Computed values

crystal  symmetry  system  theory  magnetic moment [μB/atom]
Mn3Si  Pm-3n  spins alternating (111) planes  r²SCAN  0.00
Al2K2Sb2O7  P-3m1  -  HSE06  0.00
Fe4CaSr3O12  P4/mmm  -  r2SCAN+U  0.80
Ni3CaBa  P3m1  -  r2SCAN+rVV10  0.09